Computed values

Q: What does DFT-HSE06 give for Cs2PtIClBr2 [Pm]?
A: The calculated minimum direct band gap is 2.921 eV, the GH is 4.91 GPa, the modulus of elasticity (Hill average) is 12.27 GPa, the Poisson's ratio (Hill) is 0.249, the polycrystalline longitudinal sound velocity is 1.867 km/s and the vt (polycrystal) is 1.079 km/s.

Q: What does DFT-HSE06 give for a Ca substitutional on Al in alpha-aluminum(III) oxide [#167] (remark: another spin is within 0.1 eV)?
A: The total magnetic moment in charge state +2 is 3 Bohr magnetons.

Task: estimate the HSE06+D3(BJ) result for Sn₃ZrS₇Se [#156] (+2.25% [112̄0]/[11̄00] shear strain).
Answer: lowest q = 0 optical phonon frequency ν_opt (minus sign if imaginary) 22.30 cm^-1

Q: What does DFT-r2SCAN give for La5Pb3S [P63/mcm]?
A: The net magnetic moment μ is 0.10 μ_B/atom.

Q: What does DFT-r2SCAN give for PdMgF₆ [#163] (T = 600 K)?
A: The 50% thermal conductivity accumulation frequency at 100 nm grain size is 73 cm^-1 and the 90% thermal conductivity accumulation frequency at 100 nm grain size is 232 cm^-1.

Q: What does DFT-r2SCAN give for Zr2Cr2Si2C [C2/m] (remark: The state that began with all its spins parallel has moments of quite other sizes, and lies 70 meV per spin above this order in r2SCAN, which is far less than in the model. So its spins don't follow the model, and none of these values can be relied on)?
A: The magnetic transition temperature (MFA) is 840 K, the ΘCW is -478 K and the max. magnon speed is 89 km/s.

Task: estimate the DFT-r2SCAN result for Zr₂PbO₂ [#139].
Answer: interband part of Im ε(ω) at a photon energy of 3 eV 15 and interband part of Im ε(ω) at a photon energy of 5 eV 6.3

Task: estimate the DFT-r2SCAN result for NaH3Se2O6 [P21/c].
Answer: compression modulus 21 GPa

Task: estimate the DFT-r2SCAN result for AlAuHf [#189].
Answer: density of states N(E) averaged over approximately EF ± 0.2 eV 0.312 states/eV per atom and relative energy E_rel (reference: F4̄3m structure) -22.92 meV/atom

Task: estimate the r2SCAN+rVV10 result for HgCl [I4/mmm].
Answer: calculated Eg (direct) 3.36 eV and bandgap calculated with spin–orbit coupling (SOC) 2.67 eV
In experiments on HgCl (I4/mmm), the band gap is 3.5 eV.

Task: estimate the DFT-r2SCAN result for Ga₈InZn₆ (0001) [#148] (slab thickness = 9.4 Å) (remark: doubtful: it includes the strain energy of another functional's geometry).
Answer: γ_surf 0.49 J/m²

Q: What does r2SCAN + spin-orbit coupling give for FeNi6Pt [P-6m2]?
A: The μ₀M_spin is 1.03 T.

Task: estimate the PET-OMat-S (machine-learned potential) result for Hg₂ZnAu₆Pt₃ [#35] (-2% isotropic strain within the (100) plane) (remark: without LO-TO splitting).
Answer: maximum zone-center phonon frequency (no LO-TO splitting) 161 cm^-1

Q: What does r2SCAN + spin-orbit coupling give for Ba3Zr2S7 [I4/mmm] (remark: The undoped crystal's own electrons and holes change the coefficient by 10 μV/K or more up to 10¹⁸ per cm³ at 600 K and up to 10¹⁹ at 900 K, and the second set's often at heavier doping and lower temperature too. Those values, of which some even have their sign reversed, hang on the gap, and on giving electrons and holes the same relaxation time. r2SCAN usually makes a gap too narrow. HSE06 gives these bands a gap of 1.24 eV)?
A: The intrinsic Seebeck coefficient at 600 K with DOS scattering is -693 uV/K and the intrinsic Seebeck coefficient at 900 K with DOS scattering is -486 uV/K.

Task: estimate the HSE03 result for a neutral Co-on-Ru antisite (site 3 of 3) in CoRu₃Y₂Si₄ [#115] (30-atom simulation cell).
Answer: density of states N(E) averaged over approximately EF ± 0.4 eV 0.340 states/eV per atom

Q: What does r2SCAN + spin-orbit coupling give for free holes in disodium phosphonate (Na₂HPO₃) [#14] (remark: The holes are so heavy that they may hop rather than move in bands, which the calculation assumes)?
A: The Seebeck coefficient (1e+18 cm⁻³ doping, 900 K) is 860 uV/K, the Seebeck coefficient (1e+19 cm⁻³ doping, 900 K) is 661 uV/K, the Seebeck coefficient (1e+20 cm⁻³ doping, 900 K) is 463 uV/K and the Seebeck coefficient (1e+21 cm⁻³ doping, 900 K) is 264 uV/K.

Task: estimate the DFT-r2SCAN result for AgPd₂La [#59].
Answer: silver 4d occupation number per atom 9.8 and DOS-weighted average of E − EF over occupied Ag 4d states -5.05 eV

Task: estimate the DFT-HSE06 result for Li8TaO6 [P-1].
Answer: size of the largest magnetic moment inside any tantalum atomic sphere 0.38 Bohr magnetons

Q: What does DFT-r2SCAN give for La2AgAuIn2Ga4 [C2]?
A: The a is 6.235 Å, the b lattice parameter is 11.35 Å, the lattice constant c is 6.272 Å, the ρ_calc is 8.168 g/cm^3, the mean nearest-neighbor separation is 2.726 Å and the interaxial angle β in the conventional cell is 90.99 degrees.

Task: estimate the DFT-r2SCAN result for a neutral vacant Hf site in FeB-type hafnium monosilicide [#62] (Hf-rich).
Answer: formation energy of the unrelaxed defect 3.87 eV

Q: What does r2SCAN+rVV10 give for Ba₅Se₄S [#71] (T = 300 K)?
A: The median heat-carrier MFP is 37 nm, the median speed of heat-carrying phonons is 1.8 km/s and the median heat-carrier lifetime is 20 ps.

Task: estimate the r2SCAN+rVV10 result for I4₁md NbP(001)/I4/m Nb₅Te₄(100), coincidence cell 2.
Answer: minimum interfacial distance 2.66 Å

Q: What does DFT-r2SCAN give for HfSb [#198]?
A: The vibrational free energy at 50 K is 23 meV/atom, the vibrational free energy at 100 K is 18 meV/atom, the vibrational free energy at 200 K is -6 meV/atom, the vibrational free energy at 298 K is -41 meV/atom, the vibrational free energy at 600 K is -193 meV/atom and the vibrational free energy at 1000 K is -454 meV/atom.

Task: estimate the DFT-r2SCAN result for the (010) surface of Sc4S3 [Cmmm].
Answer: γ_surf 0.78 J/m²

Q: What does DFT-PBEsol give for SrLi₄CS [#187]?
A: The V/N is 17.3 Å3/atom.

Task: estimate the DFT-r2SCAN result for Ga₂Pd₂MgY [#164].
Answer: lightness in the CIE L*a*b* color space 84, color coordinate a* 4, CIELAB yellow-blue coordinate b* 27 and C*ab 28

Task: estimate the DFT-r2SCAN result for gallium(III) phosphate (GaPO₄) [#4].
Answer: P–O nearest-neighbor distance 1.52 Å and Ga–O nearest-neighbor distance 1.80 Å

Task: estimate the DFT-r2SCAN result for V₇N₉ [#162].
Answer: ρ_calc 5.39 g/cm^3, energy relative to competing phases 166 meV/atom, E_coh 5.76 eV per atom and density of states at the Fermi level 0.29 per eV per atom

Task: estimate the DFT-r2SCAN result for Au₅Pd₆Mg [#71].
Answer: interband part of Im ε(ω) at a photon energy of 3 eV 11 and interband part of Im ε(ω) at a photon energy of 5 eV 5.0

Task: estimate the DFT-PBEsol result for Ca₂SrTeO₆ [#148].
Answer: c13 55.03 GPa, c33 168.4 GPa, c44 52.62 GPa, Poisson's ratio (Hill) 0.276, polycrystalline longitudinal sound velocity 6.236 km/s and vt (polycrystal) 3.466 km/s

Q: What does DFT-HSE06 give for InYTeSe [#160]?
A: The calculated VBM–CBM gap is 0.84 eV.

Task: estimate the DFT-r2SCAN result for Ti₁₅Si₉C [#186].
Answer: heat of formation -0.85 eV per atom